Simulation summary

Calculations on Rb2LaReN4 (space group I-4) with DFT (r2SCAN) yield a unit cell volume (Z = 2) of 344.5 Å³ and a volume per atom of 21.53 Å³.
Calculations on anatase titanium dioxide with SevenNet-0 (machine-learned potential) yield a conventional cell volume (Z = 4) of 140.9 Å³ and a volume per atom of 11.74 Å³.
With SevenNet-l3i5 (machine-learned potential), we obtain for trigonal Li3AcSb2 (space group P-3m1) a volume of the conventional unit cell (6 atoms) of 149.4 Å³.
Calculations on rhombohedral Ta2CS (space group R-3m) with DFT (r2SCAN) yield a cell volume V (hexagonal axes) of 165.9 Å³ and a number of atoms in the cell of 12.
With DFT (r2SCAN), we obtain for Hf3W2Tc4Zn (space group R3m) a unit cell volume (hexagonal axes) of 1521 Å³ and a number of formula units Z of 9.
Calculations on Na3NbSe4 (space group R3c) with DFT (PBE) yield a unit cell volume (hexagonal axes, 48 atoms) of 1285 Å³.
With SevenNet-l3i5 (machine-learned potential), we obtain for monoclinic Hf2SiGe3N8 (space group C2/m) a volume of the unit cell of 310.5 Å³ and a number of atoms in the cell of 28.
With DFT (PBE), we obtain for L10 NiAu a unit cell volume of 28.73 Å³ and a number of formula units Z of 1.
With r²SCAN+rVV10, we obtain for rhombohedral Mg2CoCu3 (space group R-3m) a volume of the conventional unit cell (hexagonal axes) of 243.2 Å³ and a number of atoms in the cell of 18.
Calculations on chalcopyrite cadmium silicon phosphide with MACE-MPA-0 (machine-learned potential) yield a cell volume V (Z = 4) of 351.3 Å³.
Calculations on hexagonal Rb4PCl (space group P-6m2) with DFT (PBE) yield a unit-cell volume (6 atoms) of 234.3 Å³ and a volume per atom of 39.04 Å³.
Calculations on tetragonal LiCuTe (space group P4/nmm) with DFT (r2SCAN) yield a conventional cell volume of 123.2 Å³ and a number of atoms in the cell of 6.